First-principles data

6H-rubidium trichloromanganate
functional: r²SCAN+SOC
magnetocrystalline anisotropy constant: -0.054 MJ/m³
magnetocrystalline anisotropy (MCA): -0.044 meV per magnetic atom

BaMnBiF (space group P4/nmm)
functional: r²SCAN+SOC
magnetocrystalline anisotropy constant: 2.46 MJ/m³
magnetocrystalline anisotropy (MCA): 1.5 meV per magnetic atom

CrPd6Al (space group Cmmm)
functional: r²SCAN+SOC
magnetocrystalline anisotropy constant: 0.17 MJ/m³
magnetocrystalline anisotropy (MCA): 0.12 meV per magnetic atom

CuMnGaSe3 (space group Cm)
functional: r²SCAN+SOC
magnetocrystalline anisotropy constant: 0.11 MJ/m³
magnetocrystalline anisotropy (MCA): 0.092 meV per magnetic atom

Mn2FeAlO6 (space group P1)
functional: r²SCAN+SOC
magnetocrystalline anisotropy constant: 1.07 MJ/m³
magnetocrystalline anisotropy (MCA): 0.22 meV per magnetic atom
magnetic anisotropy field HK: 7.6 T
dimensionless magnetic hardness (κ): 3.26
upper bound on (BH)_max: 25 kJ/m³
total spin magnetisation (μ₀M_spin): 0.36 T

RuRhPt4 (space group P4/mmm)
functional: r²SCAN+SOC
magnetocrystalline anisotropy constant: -1.24 MJ/m³
magnetocrystalline anisotropy (MCA): -0.69 meV per magnetic atom

CaMnGe (space group P4/nmm)
functional: r²SCAN+SOC
magnetocrystalline anisotropy constant: 0.41 MJ/m³
magnetocrystalline anisotropy (MCA): 0.16 meV per magnetic atom

La2MnGa10 (space group I4/mmm)
functional: r²SCAN+SOC
magnetocrystalline anisotropy constant: -0.25 MJ/m³
magnetocrystalline anisotropy (MCA): -0.40 meV per magnetic atom
total spin magnetisation (μ₀M_spin): 0.13 T